Calculated properties

Q: What does PBE0 give for a V_Zr-Ta_Hf pair in ordered Hf0.5Zr0.5O2 (space group Pc) (alloy with ordered site occupancy) (remark: the host may rearrange around Ta_Hf–v_Zr(0); Ta_Hf–v_Zr can rearrange into a lower defect; the host may rearrange around v_Zr(-1); v_Zr can rearrange into a lower defect)?
A: The binding energy of the complex (energy released on pairing) for Ta_Hf^{+1} + V_Zr^{-1} ⇌ (Ta_Hf–V_Zr)^{0} is 0.52 eV.

Task: estimate the r2SCAN+rVV10 result for amorphous silicon phosphorus oxide (Si0.81P0.19O2.095) (remark: a learned potential made the glass).
Answer: density d 2.30 g/cm³

Q: What does Boltzmann equation in r2SCAN+U+rVV10 give for LiCo8O16 (space group P-1)?
A: The mean fractional linewidth ⟨Γ/ω⟩ at T = 300 K from the r2SCAN+U phonon Boltzmann equation is 0.77 %.

Q: What does DFT (r2SCAN) give for KYMo2O8 (space group P-3m1)?
A: The formation energy relative to the convex hull is 34 meV per atom, the cohesive energy per atom is 5.85 eV/atom and the ρ_calc is 3.31 g/cm³.
Measurements on KYMo2O8 (orthorhombic, Pbcn) find a density of 4.1 g/cm³ (directly measured).

Q: What does r2SCAN+rVV10 give for C4H5BrClN3 (space group P-1) (remark: doubtful)?
A: The hole conductivity effective mass (directional harmonic mean) is 1.560 m_e.

Task: estimate the DFT (PBEsol) result for TaV3CN (space group Imm2) (using the TaMo3CN cell parameters) (remark: doubtful).
Answer: ρ(300 K) 129.4 μΩ cm

Task: estimate the r2SCAN+SOC result for a Bi_In center in Co4InSe8 (space group F-43m) (sublattice concentration 1/4).
Answer: density of states within about 0.4 eV of the Fermi energy 0.482 states/eV per atom

Q: What does r2SCAN-L give for Ca3Fe2O5 (space group Immm) (remark: doubtful: it includes the strain energy of another functional's geometry)?
A: The formation energy is -2.36 eV/atom.

Task: estimate the DFT (r2SCAN) result for Zr3Se (space group P4_2/n).
Answer: second-order elastic constant C16 -3.8 GPa

Q: What does DFT (r2SCAN) give for AgAu5In4Sb4 (space group P-1)?
A: The density of states within about 0.4 eV of the Fermi energy is 0.367 states/eV per atom.

Task: estimate the DFT (r2SCAN) result for Y2HfIr2In3 (space group Amm2).
Answer: second-order elastic constant C11 117 GPa, second-order elastic constant C12 89.2 GPa, second-order elastic constant C13 74.7 GPa, second-order elastic constant C22 149 GPa, second-order elastic constant C23 74.6 GPa and second-order elastic constant C33 175 GPa

Q: What does r2SCAN with HSE06 band edges give for Ba vacancy in BaCN2 (space group R-3c) (remark: further charges may be stable; By its imaginary polar vibration the perfect crystal would distort at 0 K, and these numbers are for the undistorted form)?
A: The E_ZPL (electron capture, initial charge -1) is 1.74 eV, the reorganization energy for electron capture by the q = -1 defect is 0.83 eV, the mean phonon energy Eph for capture of an electron by the -1 charge state is 48 meV, the lower bound on the Huang–Rhys factor S for electron capture in charge state -1 is 17.2, the classical barrier for nonradiative electron capture in the -1 charge state is 0.25 eV and the peak emission energy Eem for electron capture at charge -1 (if radiative) is 0.91 eV.

Task: estimate the r2SCAN+rVV10 result for NiAl(110) on top of BaNb4O6(001).
Answer: W_sep 1.52 J/m², shortest distance across the interface 2.15 Å and contact potential 1.72 eV

Q: What does r2SCAN with HSE06 band edges give for a Si_N center in alpha-Ge3N4 (crystallographic site 6c, frac. coords. [0.0, 0.68, 0.04])?
A: The emission linewidth at 300 K for hole capture by the -1 charge state is 0.50 eV.

Q: What does hybrid DFT (HSE06) give for Ni4As3Se5 (space group R3)?
A: The largest sphere-integrated Ni moment magnitude is 1.20 μB and the largest sphere-integrated As moment magnitude is 0.13 μB.

Q: What does DFT (r2SCAN) give for BaMgCu2P2 (space group P-3m1) (-0.5% biaxial strain in the (11-20) plane)?
A: The a is 4.053 Å, the cell parameter along the c axis is 7.812 Å, the ρ_calc is 5.221 g/cm³, the avg. NN distance rNN is 2.562 Å, the shortest Cu–neighbor distance in the first coordination shell is 2.353 Å and the longest Cu–X distance (X = first-shell neighbor) is 2.363 Å.

Q: What does DFT (r2SCAN) give for scheelite-type RbReO4?
A: The root-mean-square displacement of Rb along one axis at 298 K is 0.150 Å, the root-mean-square displacement of Re along one axis at 298 K is 0.135 Å and the root-mean-square displacement of O along one axis at 298 K is 0.172 Å.

Task: estimate the DFT (r2SCAN) result for ScCu4Ag (space group F-43m).
Answer: Sc 3d PDOS at EF (states/eV/Sc atom) 1.13, Cu 3d PDOS at EF (states/eV/Cu atom) 0.18 and Ag 4d PDOS at EF (states/eV/Ag atom) 0.025

Task: estimate the DFT (r2SCAN) result for LaSn (space group Cmcm).
Answer: mean atomic volume 32.3 Å³ per atom

Q: What does r2SCAN + SOC give for electrons in the conduction band of Ir3Ge7 (space group Im-3m) (remark: The undoped crystal's own electrons and holes change the coefficient by 10 μV/K or more up to 10²⁰ per cm³ at 300 K, up to 10²¹ at 600 K and up to 10²¹ at 900 K, and the second set's often at heavier doping and lower temperature too. Those values, of which some even have their sign reversed, hang on the overlap, and on giving electrons and holes the same relaxation time. HSE06 gives these bands no gap)?
A: The maximum PF/τ at 300 K is 2.1 ×10¹⁰ W/(m K² s), the maximum PF/τ at 600 K is 3.7 ×10¹⁰ W/(m K² s) and the maximum PF/τ at 900 K is 3.0 ×10¹⁰ W/(m K² s).

Task: estimate the a dielectric-dependent hybrid + SOC result for Y0.5La0.5ScO3/LaScO3, (001) orientation, at the in-plane lattice constant of KTaO3 (remark: this method failed a lab check: barrier for electrons).
Answer: conduction band offset Ec(LaScO3) − Ec(La0.5Y0.5ScO3) -0.091 eV

Q: What does r2SCAN with the coupling to phonons give for L21 ErCu2In?
A: The r2SCAN electronic specific heat coefficient γ, including any spin-orbit correction is 4.46 mJ/(mol K²).

Task: estimate the r2SCAN+SOC result for SrZnAs (space group C2/m).
Answer: hole conductivity effective mass (directional harmonic mean) 0.675 m_e

Task: estimate the DFT (r2SCAN) result for ordered GeS0.5Se0.5 (space group I4_1/amd).
Answer: min. optical phonon freq. at Γ (imag. as negative) -140.3 cm⁻¹